Computed values

At the r2SCAN level, Ir2 Si2 Sr1 (space group No. 70) shows an intraband plasma frequency of 2.16 eV, a v_F,rms of 3.73 ×10⁵ m/s, a product of electrical resistivity ρ and carrier mean free path λ of 42.7 ×10⁻¹⁶ Ω m², a lowest free-carrier plasma energy of 1.60 eV, a maximum Drude plasma frequency of 2.45 eV and a product of resistivity and electron mean free path along the most favourable axis of 36.0 ×10⁻¹⁶ Ω m².
Experimentally, undoped ZnSnSb2 (chalcopyrite, I-42d) has a band gap of 0.4 eV. According to HISS, a phosphorus-on-antimony substitution in chalcopyrite ZnSnSb2 (on 1 of 16 sublattice sites) has a theoretical widest band gap in the vicinity of the Fermi level of 0.873 eV and a theoretical gap between the highest occupied and lowest unoccupied levels of 0.873 eV.
At the r²SCAN+U level, Ba3 Cr1 Nb2 O9 (space group No. 164) shows a G of 104 GPa, an elastic modulus of 260 GPa, a Poisson coefficient of 0.25, a mass per unit volume of 6.60 g/cc, a bulk modulus of elasticity of 174 GPa and a universal anisotropy index A^U of 0.00.
At the optB88-vdW level, Ir1 Mn1 (space group No. 51) shows a total magnetic moment per atom of 0.00 μB per atom.
At the r2SCAN level, Ba4 P5 Pt5 (space group No. 63) shows an average Bader volume per Ba atom of 24.0 Å^3, an average Bader volume per Pt atom of 23.3 Å^3 and an average Bader volume per P atom of 19.5 Å^3.
At the vdW-DF-cx level, Co3 N1 Pt1 (space group No. 221) (+2% (001) biaxial strain) shows a total magnetic moment per atom of 1.01 μB per atom.
According to r²SCAN+rVV10 with HSE06 band edges, an aluminum-on-zinc substitution in Cu2 Ge1 S1 Te3 Zn1 (space group No. 8) has a (+/0) CTL above the VBM of 0.47 eV and a (+/0) CTL below the CBM of 0.02 eV.
At the r2SCAN level, the 99Ru Mössbauer parameters of Mg1 Ru4 Zr5 (space group No. 123) shows a site-averaged isomer shift δ_IS (rel. to Ru metal) of -0.03 mm/s.
At the optPBE-vdW level, K1 O3 Ru1 (space group No. 14) (-0.5% (001) biaxial strain) shows a largest on-site spin moment of 0.614 μ_B.
According to HSE06, Ge1 O1 V2 (space group No. 160) (remark: doubtful: the cell isn't fully relaxed) has a formation energy of -0.97 eV per atom.
At the r2SCAN level, Co2 Ni1 Ta1 (space group No. 123) shows a total DOS at the Fermi energy calculated with SOC of 0.26 per eV per atom and a cohesive energy with SOC of 5.51 eV per atom.
At the r2SCAN level, Hf1 Ru1 Si1 (space group No. 189) shows a CIELAB lightness L* of 76, a redness (a*) of -1, a colour coordinate b* of 0.00 and a CIELAB chroma of 1.
At the r²SCAN+rVV10 level, CsKS (space group Pnma) shows an unsigned quadrupole coupling constant (QCC) of K of 1.13 MHz, a highest nuclear quadrupole resonance frequency of potassium of 0.599 MHz, an electric field gradient V_zz at S of 0.34 ×10²¹ V/m², a S quadrupolar asymmetry parameter η_Q of 0.34, an unsigned quadrupole coupling constant (QCC) of S of 0.578 MHz and a highest nuclear quadrupole resonance frequency of sulfur of 0.295 MHz.
According to HSE06, CdSnAsP (space group C2) (C2 order with 67% unlike pairs) (remark: doubtful: it includes the strain energy of another functional's geometry) has a total energy with respect to the I212121-ordered phase of 0.003 meV atom⁻¹.
According to r²SCAN0, RTA (RbTiO(AsO4)) has a formation energy of -2.39 eV per atom.
At the r2SCAN level, Ge2 Rh1 Sc3 Zn3 (space group No. 189) shows a formation energy of -0.74 eV per atom.
At the r2SCAN level, ordered Mg0.25Cd0.75O (space group No. 47) shows an E_hull of 66 meV atom⁻¹, a cohesive energy of 3.66 eV per atom and a mass per unit volume of 7.22 g/cc.
According to r2SCAN, wurtzite LiCl has a powder d_eff of 0.22 pm/V, a d_max for E(2ω) ∥ E(ω) of 0.52 pm/V and a Miller coefficient of 0.080 pm/V.
At the r2SCAN level, Ag6 Ge1 Mg5 (space group No. 71) shows a formation energy of -0.13 eV per atom.
According to r²SCAN+rVV10, MnPd(110) deposited on Ru(10-10), lattice match 3 has a work of separation per unit area of 4.18 J/m2, a shortest interatomic distance across the interface of 2.55 Å and a contact potential of -0.615 eV.
According to r2SCAN, La2 O6 Sr1 Zr1 (space group No. 148) (remark: doubtful) has an electron band mass of 0.60 m0.
According to r2SCAN, a (110) slab of As1 N2 S2 Y6 (space group No. 12) (5.3-Å-thick slab) has a density of electronic states g(E) within roughly 0.2 eV on either side of the Fermi level of 0.810 states/eV per atom.
According to HSE06+D3(BJ), C34H24S2 (space group No. 15) has a theoretical direct band gap of 1.390 eV.
According to LDA, cubic CrN has a total magnetic moment per atom of 0.63 μB per atom.
At the r²SCAN with spin–orbit coupling level, p-type carriers in Ba5 Hf4 S13 (space group No. 139) (remark: The undoped crystal's own electrons and holes change the coefficient by 10 μV/K or more up to 10¹⁹ per cm³ at 900 K, and the second set's often at heavier doping and lower temperature too. Those values hang on the gap, and on giving electrons and holes the same relaxation time. r2SCAN usually makes a gap too narrow. HSE06 gives these bands a gap of 1.37 eV) shows a thermoelectric power (TEP) at 600 K with doping of 1e+18 per cubic centimetre of 723 μV/K, a thermoelectric power (TEP) at 600 K with doping of 1e+19 per cubic centimetre of 528 μV/K, a thermoelectric power (TEP) at 600 K with doping of 1e+20 per cubic centimetre of 330 μV/K and a thermoelectric power (TEP) at 600 K with doping of 1e+21 per cubic centimetre of 130 μV/K.
At the r²SCAN+U level, O6 Ra2 Sc1 U1 (space group No. 225) shows a DOS effective mass m_d* of the conduction band of 11 m0, an effective density of states in the conduction band at 300 K of 9.6e+20 cm⁻³, a spacing of the two lowest conduction bands in the spin channel of the CBM of 0.00 eV, a m_h* (DOS) of 31 m0, a valence band effective density of states N_v at 300 K of 4.3e+21 cm⁻³ and an energy separation to the next valence band of the same spin of 1.16 eV.
At the r²SCAN+U level, Co1 Li1 O4 P1 (space group No. 15) shows a mass per unit volume of 3.89 g/cc.
According to r2SCAN, Cr4 Rh1 V5 (space group No. 123) has an average Bader volume per V atom of 11.1 Å^3, an average Bader volume per Cr atom of 13.7 Å^3 and an average Bader volume per Rh atom of 18.1 Å^3.
At the HSE06 with spin–orbit coupling level, electrons as charge carriers in Bi1 Mg1 Sb1 Sr2 (space group No. 36) shows a thermoelectric power (TEP) at 600 K with doping of 1e+18 per cubic centimetre of -467 μV/K, a thermoelectric power (TEP) at 600 K with doping of 1e+19 per cubic centimetre of -272 μV/K and a thermoelectric power (TEP) at 600 K with doping of 1e+20 per cubic centimetre of -108 μV/K.
According to r²SCAN+rVV10, Bi1 Se4 Y5 (space group No. 12) has a N_4d(E_F) of Y in states/(eV·Y atom) of 0.80, a N_6s(E_F) of Bi in states/(eV·Bi atom) of 0.007, a N_6p(E_F) of Bi in states/(eV·Bi atom) of 0.14 and a N_4p(E_F) of Se in states/(eV·Se atom) of 0.072.
According to r²SCAN+U, Cl2 Cr1 F4 Rb2 (space group No. 139) has an unsigned quadrupole coupling constant (QCC) of Cr of 22.9 MHz, a highest nuclear quadrupole resonance frequency of chromium of 11.5 MHz, an electric field gradient V_zz at Cl of 13.5 ×10²¹ V/m², a Cl quadrupolar asymmetry parameter η_Q of 0.00, an unsigned quadrupole coupling constant (QCC) of Cl of 26.7 MHz and a highest nuclear quadrupole resonance frequency of chlorine of 13.3 MHz.
At the PBEsol level, ordered AgGa0.5Al0.5Se2 (space group No. 121) shows an atomic volume of 24.2 Å^3/atom.